CuAu-type InGaP2
functional: DFT-LDA
volume: 22 Å³/atom

CoNi2Ir (Cm, No. 8)
functional: r2SCAN meta-GGA
site moments (Co): 2.07 μB
site moments (Ir): 0.60 μB

Cs2W3O9(TeO3) (P6_3, No. 173)
functional: MS2
elastic constant C33: 43.1 GPa
elastic constant C44: 16.6 GPa
elastic constant C66: 47.2 GPa

MgLa2SnO6 (R-3), +0.8% uniaxial strain along [0001]
functional: HSE06 hybrid DFT
lowest optical phonon at the zone centre (negative if imaginary): -47.47 cm⁻¹

MgCu3ZnSi (R3m)
functional: r2SCAN meta-GGA
density: 6.41 g/cm³
energy above competing phases: 38 meV/atom
cohesive energy: 3.40 eV/atom
states at Fermi level: 0.26 per eV per atom

zinc-blende MgS
functional: HSE06+D3
energy of formation: -1.6 eV/atom
lab value: MgS (Fm-3m): formation enthalpy = -346 kJ/mol (298.15 K)

AcSi3(10-14) surface (R-3m, No. 166)
functional: r2SCAN meta-GGA
surface energy: 0.5 J/m2

amorphous Si38Ca35B27 oxynitride with 19% N
functional: r2SCAN+rVV10
remark: a learned potential made the glass
harmonic heat capacity (100 K): 0.292 J/(g K)
harmonic heat capacity (150 K): 0.448 J/(g K)
harmonic heat capacity (200 K): 0.573 J/(g K)
harmonic heat capacity (250 K): 0.674 J/(g K)
harmonic heat capacity (300 K): 0.757 J/(g K)
harmonic heat capacity (400 K): 0.881 J/(g K)